First-principles data

Compound; Symmetry; Functional; Remark; Result
LiAg3I4; I-42m; PET-MAD-S 1.6 (machine-learned potential); -; cell volume (Z = 2) 557.2 Å³
ZnAg; I4_1/amd, #141; PBEsol; -; unit-cell volume (8 atoms) 121.9 Å³
Nb2C; P-3m1, #164; r2SCAN; -; "cell volume V 42.36 Å³; number of atoms in the cell 3"
Sc8FeRu3Cd4; Pm-3m, #221; r2SCAN; -; "volume of the conventional unit cell 299.2 Å³; number of formula units Z 1"
Ta5Ni; Cmmm; r2SCAN; -; "unit cell volume 201.8 Å³; number of formula units Z 2"
Mg3HgO4; P2/m; SevenNet-0 (machine-learned potential); -; "cell volume 178.1 Å³; number of formula units Z 2"
ordered Al0.25Ga0.75N; P3m1, #156; GFN1-xTB (tight binding); -; "conventional cell volume 102.5 Å³; number of atoms in the cell 8"
HfZr2C2; Immm, #71; GAM; -; "cell volume V (10 atoms) 152.4 Å³; volume per atom 15.24 Å³"
Lu3SbO7; Cmcm; HSEsol; -; "volume of the unit cell (44 atoms) 543.8 Å³; volume per atom 12.36 Å³"
CsNa2ScCl6; R3, #146; PET-OMAD-S (machine-learned potential); -; unit cell volume (hexagonal axes, Z = 3) 839.0 Å³
Eu2Zn2P3; C2/m, #12; r2SCAN; -; volume of the unit cell (28 atoms) 580.2 Å³
antiperovskite Sc3InN; Pm-3m, #221; CHGNet 0.3.0 (machine-learned potential); -; "unit cell volume 89.48 Å³; number of formula units Z 1"
InAl3P3As; Pmm2, #25; GFN1-xTB (tight binding); -; "volume of the conventional unit cell 180.9 Å³; number of formula units Z 1; volume per atom 22.61 Å³"
GaN5O14; I-4, #82; r2SCAN+D3(BJ); -; "volume of the conventional unit cell 485.1 Å³; number of formula units Z 2"
VAs; P6_3/mmc, #194; r2SCAN+rVV10; -; "conventional cell volume 64.56 Å³; number of atoms in the cell 4"
Rb2K2I; P-3m1; r2SCAN+rVV10; -; unit-cell volume (10 atoms) 691.3 Å³
TiCl4; C2/c, #15; LDA; -; "volume of the conventional unit cell 442.1 Å³; number of atoms in the cell 20; volume per atom 22.10 Å³"
AuBr2Cl; C2/m; r2SCAN+rVV10; -; "unit cell volume 482.4 Å³; number of formula units Z 4"
SbNiO3; Pnma; r2SCAN; "not the ground state; doubtful: the cells may be in different spin or electronic states, so their differences needn't come from the stated change"; volume of the unit cell (Z = 4) 219.7 Å³
MgGa2SnN4; I-42m; PBEsol; -; unit-cell volume (Z = 2) 201.1 Å³
NaAlSeS; Cc; r2SCAN+rVV10; -; unit cell volume (16 atoms) 380.5 Å³
K2NaRhH6; Fm-3m, #225; r2SCAN; -; "conventional cell volume 516.0 Å³; number of atoms in the cell 40"
PbCl2·2H2O; Cm, #8; r2SCAN; -; "volume of the unit cell 302.9 Å³; number of formula units Z 2"
α-MgH2; P4_2/mnm, #136; PBE; -; cell volume (Z = 2) 61.31 Å³